Calculated properties

Q: What does SevenNet-0 (machine-learned potential) give for LiIS3 in P6_3, No. 173?
A: The atomic volume is 45 Å^3/atom.

Task: estimate the r²SCAN result for InNb2CTe2 in P-3m1.
Answer: atomic volume 21 Å^3/atom